DFT results

## PZT 50/50 (Cm, no. 8), free carriers (electrons)
r²SCAN + spin-orbit coupling results
Seebeck coefficient at 600 K (doping 1e+18 per cm³): -653 μV/K
Seebeck coefficient at 600 K (doping 1e+19 per cm³): -456 μV/K
Seebeck coefficient at 600 K (doping 1e+20 per cm³): -269 μV/K
Seebeck coefficient at 600 K (doping 1e+21 per cm³): -130 μV/K